NiRuCuGe (F-43m) / DFT-r2SCAN / shortest Ni–Cu bond length 2.52 Å / shortest Ni–Ge bond length 2.52 Å / shortest Ru–Cu bond length 2.52 Å
In2Se3 (C2/m) / r2SCAN+rVV10 / shortest In–Se bond length 2.69 Å
Nb3Rh4Zn (Pmma) / DFT-r2SCAN / shortest Nb–Rh bond length 2.68 Å / shortest Rh–Zn bond length 2.71 Å
CePaV2O8 (C2) / r2SCAN+U / shortest V–O bond length 1.85 Å / shortest Pa–O bond length 2.15 Å / shortest Ce–O bond length 2.26 Å
Ce2Al2Sn (Cmcm) / DFT-r2SCAN / closest Al–Al contact distance 2.52 Å / shortest Al–Sn bond length 2.71 Å / shortest Ce–Sn bond length 3.27 Å / shortest Ce–Al bond length 3.34 Å
Ba4InReO8 (Cmmm) / DFT-r2SCAN / shortest Re–O bond length 1.97 Å / shortest In–O bond length 2.13 Å / shortest Ba–O bond length 2.58 Å
LaMn2GeN (Cmcm) / DFT-r2SCAN / shortest Mn–N bond length 1.92 Å / shortest Mn–Ge bond length 2.55 Å / shortest La–N bond length 2.73 Å
Rb3CePm2S6 (C2/m) / r2SCAN+rVV10 / shortest Pm–S bond length 2.84 Å / shortest Ce–S bond length 2.87 Å / shortest Rb–S bond length 3.32 Å